Q: What does r2SCAN with HSE06 band edges give for a H interstitial defect in scheelite-type potassium pertechnetate?
A: The trap level E_t − E_v (1+/0) is 3.25 eV and the trap depth E_c − E_t (1+/0) is 1.52 eV.

Q: What does r2SCAN+rVV10 give for K3La3S8Ti (R-3m, rhombohedral)?
A: The cell volume per atom is 28.7 Å3/atom.